monoclinic Ni5Ir (Cm, no. 8) | r²SCAN | intraband plasma frequency: 4.57 eV | root-mean-square Fermi velocity: 2.60 ×10⁵ m/s | interconnect figure of merit ρλ: 7.70 ×10⁻¹⁶ Ω m² | ωp,min: 3.44 eV | highest plasma frequency ωp in any direction: 5.71 eV | ρ × λ (best axis): 5.03 ×10⁻¹⁶ Ω m²
monoclinic CsKMoSe4 (P2_1/m, no. 11) | r2SCAN+rVV10 | conduction-band density-of-states effective mass: 3.5 mₑ | Nc at 300 K: 1.6e+20 per cm³ | energy distance from the lowest conduction band to the next: 0.04 eV | mh: 1.0 mₑ | density of states effective mass of holes: 2.3 mₑ | NV (300 K): 8.9e+19 per cm³
rhombohedral SrSiH6 (R-3m, no. 166) | r²SCAN | conduction-band density-of-states effective mass: 0.37 mₑ | Nc at 300 K: 5.6e+18 per cm³ | energy distance from the lowest conduction band to the next: 2.64 eV | mh: 1.3 mₑ | density of states effective mass of holes: 5.0 mₑ | NV (300 K): 2.8e+20 per cm³
hexagonal Zr3Sn (P6_3/mmc, no. 194) | GGA-PBEsol | lowest q = 0 optical phonon frequency ν_opt (minus sign if imaginary): 46.89 cm^-1
rhombohedral Pb2SBr2 (R-3m, no. 166) | HSE | calculated direct gap Eg,dir: 2.104 eV
trigonal SrYAgCl6 (P-31c, no. 163) | r2SCAN+rVV10 | calculated minimum direct band gap: 4.29 eV
CeSe2S (P21/m) | HSE | calculated minimum direct band gap: 1.57 eV | calculated SOC-corrected band gap: 1.37 eV | calculated SOC-corrected minimum direct gap: 1.42 eV
Au2HgGeTe4 (I-42m), +1% uniaxial strain along [100] | PET-MAD-S 1.6 (machine-learned potential) | strain energy: 0.164 meV per atom | stress along the uniaxial loading direction (positive for tension): 0.163 GPa
tetragonal ordered HfSi0.5Ge0.5O4 (I-4m2, no. 119) | r2SCAN+D3(BJ)-ATM | cell volume per atom: 11 A^3/atom
Y3AgZn (Cmcm) | r²SCAN | E_form: -0.3 eV per atom
PdCu4 (P42/m) | r²SCAN | average QTAIM charge of Pd: -0.38 e | average QTAIM charge of Cu: 0.09 e
orthorhombic HfZr2Pt4Ge4 (Immm, no. 71) | GGA-PBEsol | D(E) averaged from about 0.4 eV below to about 0.4 eV above EF: 0.356 states/eV per atom | shear modulus (VRH average): 71.00 GPa | VRH Young's modulus: 188.8 GPa | Poisson's ratio (Hill): 0.330 | polycrystalline longitudinal sound velocity: 4.672 km/s | vt (polycrystal): 2.354 km/s
tetragonal BaZnPF (P4/nmm, no. 129), F-on-P antisite | r2SCAN with HSE06 band edges (remark: further charges may be stable) | trap level Et − Ev (0/2+): 0.67 eV | trap depth Ec − Et (0/2+): 0.56 eV
rhombohedral Ti3Nb2C3N2 (R3m, no. 160) | r²SCAN | electron–phonon coupling constant times mean square phonon energy (r2SCAN, including any spin–orbit correction): 410 meV² | logarithmic moment ω_log of the Eliashberg spectral function at the r2SCAN level, after any spin-orbit correction: 38.6 meV
cubic SrF2(110) grown on cubic FeCo(110) | r2SCAN+rVV10 (remark: this method missed its lab check) | total (electronic + ionic) dielectric constant of the film's bulk phase along the interface normal: 6.49 | surface-normal component of the film material's bulk electronic dielectric tensor: 2.18
triclinic SrY2Si3O10 (P-1, no. 2), N-on-O substitution, 2i Wyckoff site with reduced coordinates (0.24, 0.89, 0.49) | DD-RSH-CAM | trap level Et − Ev (2+/3+): 0.93 eV | trap depth Ec − Et (2+/3+): 7.92 eV | trap level Et − Ev (+/2+): 2.35 eV | trap depth Ec − Et (+/2+): 6.51 eV | trap level Et − Ev (0/+): 3.00 eV | trap depth Ec − Et (0/+): 5.85 eV
trigonal Ni3Au2CuSn6 (P-3m1, no. 164), (10-10) face, film thickness 3.5 Å | HSE | D(E) averaged from about 0.2 eV below to about 0.2 eV above EF: 0.464 states/eV per atom
1L SnSe/Ta(110) | r2SCAN+rVV10 with HSE06 band edges (remark: the sheet didn't stay whole; this method failed a lab check: a barrier's change between two contacts, against spectra) | n-type Schottky barrier: 0.736 eV | p-type Schottky barrier: 0.809 eV
ZrN on InGaAs2(001) | r2SCAN with HSE06 band edges (remark: this method failed a lab check: a barrier's change between two contacts on one III–V crystal; this method failed a lab check: a barrier's change between two nitrides or other such compounds on Si or Ge) | n-type Schottky barrier: -0.101 eV | p-type Schottky barrier: 0.620 eV
tetragonal SrGaAl (P4/nmm, no. 129) | r²SCAN | reflectance at 450 nm: 58 % | reflectance at 550 nm: 62 % | reflectance at 633 nm: 57 % | reflectance at 650 nm: 56 %
orthorhombic PdPtAuTe4 (Imma, no. 74) | r2SCAN+rVV10 | average Bader volume of Pd: 18.1 Å³ | average Bader volume of Pt: 20.9 Å³ | average Bader volume of Au: 29.6 Å³ | average Bader volume of Te: 28.7 Å³
non-crystalline lanthanum-silicon-oxygen (18.2 at.% La, 18.2 at.% Si and 63.6 at.% O), Na interstitial, mean value for the sites sampled | HSE (remark: this method missed its lab check; a learned potential made the glass; only 1 of 6 sites gave a value) | vertical trap level above the valence band edge for q = 0 → +1: 4.23 eV | vertical transition level (0 → +1), depth below the conduction band minimum: 1.66 eV
hexagonal ordered Ba0.5Sr0.5Cu2Si (P-6m2, no. 187) | r²SCAN | ρλ figure of merit along the worst transport axis: 32.7 ×10⁻¹⁶ Ω m²
monoclinic AlVW2O8 (P2/c, no. 13) | r2SCAN+U shifted to the HSE06 gap | RI at 589 nm (almost normal to the bc plane): 2.57 | refractive index n along [010] at λ = 589 nm: 2.45 | refractive index at 589 nm at 9° to the c axis: 2.79